First-principles data

Q: What does r²SCAN with HSE06 band edges give for the V(Zn) defect in Bi6ZnO15P2 (space group C2, monoclinic) (in the growth limit that most favours this defect)?
A: The formation energy at the VBM for charge state +2 is -0.39 eV, the formation energy at the VBM for charge state +1 is 0.99 eV, the formation energy at the VBM for charge state -1 is 4.23 eV and the formation energy at the VBM for charge state -2 is 5.17 eV.

Q: What does r²SCAN with HSE06 band edges give for F vacancy in LiTaF6 (space group R-3) (in the growth that favours it most)?
A: The formation energy at the VBM for charge state +1 is -4.90 eV, the formation energy at the VBM for charge state 0 is 1.85 eV and the formation energy at the VBM for charge state -1 is 10.58 eV.

Q: What does r²SCAN with HSE06 band edges give for the H(i) defect in CdSb-type zinc monoarsenide (in the growth limit that most favours this defect)?
A: The formation energy at the VBM for charge state +1 is 1.32 eV and the formation energy at the VBM for charge state -1 is 2.51 eV.

Task: estimate the r²SCAN with HSE06 band edges result for the As(i) defect in chalcopyrite BeSiAs2 (in the growth limit that most favours this defect) (remark: further charges may be stable).
Answer: formation energy at the VBM for charge state +1 3.44 eV, formation energy at the VBM for charge state 0 4.40 eV, formation energy at the VBM for charge state -1 5.29 eV and formation energy at the VBM for charge state -2 7.60 eV

Task: estimate the r²SCAN with HSE06 band edges result for the V(In) defect in Rh2O3(II)-type indium oxide (in the growth limit that most favours this defect) (remark: further charges may be stable).
Answer: formation energy at the VBM for charge state +3 2.67 eV, formation energy at the VBM for charge state +2 2.95 eV, formation energy at the VBM for charge state +1 3.99 eV, formation energy at the VBM for charge state 0 5.65 eV and formation energy at the VBM for charge state -1 7.29 eV

Q: What does r²SCAN+rVV10 with HSE06 band edges give for the Cl(As) defect in indium arsenide (in the growth limit that most favours this defect)?
A: The formation energy at the VBM for charge state +2 is 0.12 eV, the formation energy at the VBM for charge state +1 is 0.53 eV and the formation energy at the VBM for charge state 0 is 0.95 eV.

Q: What does r²SCAN with HSE06 band edges give for the N(S) defect in silver copper sulfide (space group Pnma, orthorhombic) (in the growth limit that most favours this defect)?
A: The formation energy at the VBM for charge state 0 is 3.62 eV and the formation energy at the VBM for charge state -1 is 3.66 eV.

Task: estimate the r²SCAN+rVV10 with HSE06 band edges result for F on Se's site in Al2TeSe2 (space group I41md) (in the growth that favours it most).
Answer: formation energy at the VBM for charge state +1 -0.07 eV, formation energy at the VBM for charge state 0 2.11 eV and formation energy at the VBM for charge state -1 3.59 eV